| Compound | Symmetry | System | Functional | Remark | Result |
|---|---|---|---|---|---|
| Ga2Zr3 | No. 127 | (100) surface, terminated by half a layer of Zr over Ga | r2SCAN | - | m_loc of the uppermost Zr sites 0.73 μ_B |
| TeSe2 | C2 | - | derived from diffusion Monte Carlo on cohesion (with LDA's fixed nodes) and from the RPA on formation and cohesion (on r2SCAN's orbitals) | - | amount by which the random phase approximation underestimates the cohesive energy 0.08 eV atom⁻¹ |
| In2ScY4 | No. 166 | - | r2SCAN | - | saturation magnetisation μ_0M_s 0.16 T; electron spin polarisation at εF 66 % |
| AgMg2GaS4 | Pmn21 | - | r2SCAN | - | mean atomic volume 22.2 Å^3/atom |
| non-crystalline La–Al–O (20 at.% La, 20 at.% Al and 60 at.% O) | - | Bi_La defect, avg. over sites | HSE06 | this method missed its lab check; a learned potential made the glass | vertical charge transition level above the VBM, charge +1 to 0 2.06 eV; unrelaxed charge transition level, energy below E_CBM, +1 → 0 in the +1 geometry 3.24 eV; vertical charge transition level above the VBM, charge -1 to 0 2.17 eV; unrelaxed charge transition level, energy below E_CBM, -1 → 0 in the -1 geometry 3.10 eV |
| RbLuCuTe3 | Cmcm | - | r2SCAN+rVV10 | - | Lu 5d partial density of states at the Fermi level per eV per Lu atom 0.14; Lu 4f partial density of states at the Fermi level per eV per Lu atom 0.007; Cu 3d partial density of states at the Fermi level per eV per Cu atom 0.51; Te 5s partial density of states at the Fermi level per eV per Te atom 0.005; Te 5p partial density of states at the Fermi level per eV per Te atom 0.71 |
| TiTa2O6 | P42/mnm | - | r2SCAN+U | - | √⟨u²⟩ per Cartesian component for Ti at 0 K 0.040 Å; √⟨u²⟩ per Cartesian component for Ta at 0 K 0.029 Å; √⟨u²⟩ per Cartesian component for O at 0 K 0.055 Å |
| Al2CuIr2CrZr2 | No. 115 | - | r2SCAN+SOC | - | mL(Cu) with spins along the c direction 0.004 μ_B; orbital magnetic moment of copper with spins along the a axis 0.005 μ_B |
| Cu5La3 | No. 166 | - | r2SCAN | the magnetic order is undecided | magnetic moment per atom 0.05 μB/atom |
| CdSrFr2At6 | No. 14 | (120) surface | r2SCAN+rVV10 | perhaps lowered by a distortion | surface energy γ 0.25 J/m² |
| NbGaO4 | No. 12 | (010) plane strained biaxially by +1.5% | AK13 | - | calculated bandgap energy 3.95 eV |
| ZnCu4Si | No. 63 | - | r2SCAN | - | electron occupation of the 3d subshell per copper atom 9.7; mean energy of the filled copper 3d states measured from the Fermi level -3.54 eV; electron occupation of the 3d subshell per zinc atom 10; mean energy of the filled zinc 3d states measured from the Fermi level -7.34 eV; electron occupation of the 3p subshell per silicon atom 3.4; mean energy of the filled silicon 3p states measured from the Fermi level -4.28 eV |
| RbBrCl6 | No. 12 | - | r2SCAN+rVV10 | - | electron occupation of the 4p subshell per rubidium atom 6.0; VBM-referenced center of mass of the occupied Rb 4p partial DOS -9.02 eV; electron occupation of the 4p subshell per bromine atom 4.8; VBM-referenced center of mass of the occupied Br 4p partial DOS -2.49 eV; electron occupation of the 3p subshell per chlorine atom 5.1; VBM-referenced center of mass of the occupied Cl 3p partial DOS -2.23 eV |
| WO3 | No. 14 | free holes | HSE06+SOC | - | Seebeck coefficient (1e+18 cm⁻³ doping, 900 K) 851 μV K⁻¹; Seebeck coefficient (1e+19 cm⁻³ doping, 900 K) 653 μV K⁻¹; Seebeck coefficient (1e+20 cm⁻³ doping, 900 K) 455 μV K⁻¹; Seebeck coefficient (1e+21 cm⁻³ doping, 900 K) 260 μV K⁻¹ |
| AlW2Mo3 | No. 123 | - | PET-OMat-S (machine-learned potential) | - | Hill shear modulus 85.14 GPa; VRH-averaged elastic modulus E 226.8 GPa; C11 347.9 GPa; C12 168.6 GPa; C13 175.6 GPa; C33 293.4 GPa |
| chalcopyrite InCuTe2 | - | Sc_Cu defect, 1 in every 8 substituted | DD-RSH-CAM | doubtful | total spin magnetic moment of the cell 0.000 μ_B; largest atomic spin magnetic moment 0.002 μ_B |
| ordered Hg0.75Cd0.25Te | No. 121 | - | r2SCAN+rVV10 | - | density ρ 7.31 g cm⁻³; E_hull (compound itself excluded from the hull) 4 meV/atom; cohesive energy 1.92 eV atom⁻¹ |
| CdAuNi2 | No. 123 | -1% uniaxial strain parallel to [100] | r2SCAN | without LO-TO splitting | highest optical phonon frequency at Γ 225 cm^-1 |
| Ge5SSe2Te2 | No. 160 | (0001) in-plane biaxial strain of +2%, no out-of-plane cell relaxation | r2SCAN | - | lowest optical-branch frequency at the BZ center (negative for an imaginary mode) 30.28 cm^-1 |
| KLaCl4 | P4/mmm | - | r2SCAN | - | mean atomic volume 29.2 Å^3/atom |
| MnRbH3 | No. 194 | - | r2SCAN | With all its spins parallel, the crystal lies 34 meV per spin above this order in r2SCAN, which is far less than in the model. So its spins don't follow the model, and none of these values can be relied on | mean-field ordering temperature 863 K; Weiss temperature θW -911 K |
| HgZnS2 | I-42d | bands: hse06, direction: fastest, kelvin: 300, field: 100, length: 50 | ensemble Monte Carlo (on r2SCAN's valleys corrected by HSE06) | - | peak electron drift velocity 1.87 10⁷ cm/s; field required for 90% of maximum electron velocity 37 kV/cm; field E_peak of maximum electron drift velocity 49 kV/cm; electron velocity roll-off from the peak field Ep to 2E_p 32 %; electron drift velocity vd at E = 100 kV/cm 1.26 10⁷ cm/s; electron ⟨E⟩ at 100 kV/cm 1.022 eV |
| AuPdSr2P2 | No. 187 | - | r2SCAN | - | distance between the nearest gold and phosphorus atoms 2.44 Å; distance between the nearest palladium and phosphorus atoms 2.44 Å; distance between the nearest strontium and palladium atoms 3.23 Å |
| GaK3S3 | No. 12 | - | r2SCAN+rVV10 | - | mean atomic volume 28.0 Å^3/atom |
| Ca3GaAs3 | Pnma | holes | r2SCAN+SOC | The undoped crystal's own electrons and holes change the coefficient by 10 μV/K or more up to 10¹⁹ per cm³ at 900 K, and the second set's often at heavier doping and lower temperature too. Those values hang on the gap, and on giving electrons and holes the same relaxation time. r2SCAN usually makes a gap too narrow. HSE06 gives these bands a gap of 0.95 eV | maximum power factor divided by relaxation time at 300 K with a Seebeck coefficient magnitude of at least 100 μV/K 2.8 ×10¹⁰ W/(m K² s) |
| Yb4SiSe3 | No. 13 | - | PBEsol | doubtful: the average over energy may be far from the value at the Fermi level itself, and can even change the other way | density of electronic states g(E) within roughly 0.4 eV on either side of the Fermi level 5.532 states/eV per atom |
| Co2FeGa | P4/mmm | - | r2SCAN | - | reflectivity (450 nm) 64 %; reflectivity (550 nm) 57 %; reflectivity (633 nm) 56 %; reflectivity (650 nm) 56 % |
| SnMg6SiNF | No. 216 | -1.6% uniaxial strain parallel to [111] | r2SCAN | - | mean atomic volume 16.3 Å^3/atom |
| IrErGe | No. 62 | - | r2SCAN | - | Fermi-level density of states 0.30 per eV per atom |
| GaV4MgC2 | No. 187 | - | r2SCAN | - | magnitude of CQ(Ga) 55.0 MHz; highest-frequency Ga NQR line 27.5 MHz; electric field gradient (EFG) Vzz at carbon nuclei 0.17 ×10²¹ V/m²; EFG asymmetry parameter η at the C site 0.00 |
| PaAg2Cs2Te4 | No. 21 | - | r2SCAN+rVV10 shifted to the HSE06 gap | - | calculated absorption onset relative to the band gap 0.60 eV; direct absorption onset at α = 10 μm⁻¹ 3.31 eV; α_direct at λ = 589 nm 0.00 per μm; ideal solar conversion efficiency of a 0.5 micron thick PV cell without phonon-assisted absorption 4.4 % |
| WZr2N3 | No. 71 | - | r2SCAN | without LO-TO splitting | highest optical phonon frequency at Γ 542 cm^-1 |